Formula  Symmetry  Theory  Result
4H-Ge  P63/mmc  CHGNet 0.3.0 (machine-learned potential)  unit cell volume (8 atoms) 190.9 Å³
MgZn₂S₂Se  #156  DFT-r2SCAN  unit cell volume 129.6 Å³; number of formula units Z 1; volume per atom 21.60 Å³
ordered Ge₀.₅Si₂.₅N₄  #82  DFT (LDA)  unit cell volume 270.9 Å³; number of atoms in the cell 28
Ca₂ScNbO₆  #225  BEEF-vdW  unit cell volume 529.0 Å³; number of atoms in the cell 40; volume per atom 13.22 Å³
BaNbNO₂  #99  DFT-PBEsol  unit cell volume 71.03 Å³; number of formula units Z 1
Co2FeGa  Fm-3m  DFT (LDA)  unit cell volume (Z = 4) 172.8 Å³; volume per atom 10.80 Å³
YMn4Si2  Cmmm  DFT-r2SCAN  unit cell volume 218.0 Å³; number of formula units Z 2
V₅Mg  #65  PET-MAD-S 1.6 (machine-learned potential)  unit cell volume 172.9 Å³; number of formula units Z 2
YNiZn₃  #11  SevenNet-l3i5 (machine-learned potential)  unit cell volume (10 atoms) 172.4 Å³; volume per atom 17.24 Å³
Rb₂Pt(OH)₆  #148  DFT-r2SCAN  unit cell volume (hexagonal axes, 45 atoms) 495.4 Å³
BeCdSnO₄  #82  DFT-PBEsol  unit cell volume (Z = 2) 187.0 Å³
NaAlF₄ (sodium tetrafluoroaluminate)  #63  r2SCAN0  unit cell volume (Z = 4) 278.2 Å³
Zn₆S₅Se  #156  MACE-MPA-0 (machine-learned potential)  unit cell volume 249.3 Å³; number of atoms in the cell 12
Na3TeCl  Pm-3m  r2SCAN+rVV10  unit cell volume 133.8 Å³; number of formula units Z 1
La₂Y₂PSbBi₂  #10  r2SCAN+D3(BJ)  unit cell volume 248.3 Å³; number of formula units Z 1
InGaB₃Sb₅  #8  DFT-r2SCAN  unit cell volume (20 atoms) 458.6 Å³